First-principles data

Crystal; Space group; Theory; Remark; Result
La3Mn2N5; Immm, no. 71; HSE12s; not the ground state; total spin moment 8.0 μB per formula unit
CaGe4In3; P2_1/m, no. 11; r2SCAN; -; magnetic moment 0.00 μB/formula unit
cubic perovskite F3KNi; -; mBJ; -; net magnetic moment 0.00 μB/formula unit
Fe2Na4P4Zn; I-42m, no. 121; r2SCAN; -; net moment 0.00 μB per formula unit
CuLa2NiO5; C2/c, no. 15; r2SCAN+U; -; magnetic moment 0.00 μB per formula unit
NaTa2N3; P-3m1; r2SCAN; -; net magnetic moment 0.00 μB/formula unit
CCo3; Pnma, no. 62; LDA; -; net moment per formula unit 2.55 μB
NbSbZr; P4/nmm, no. 129; PBE; -; magnetic moment per formula unit 0.00 μB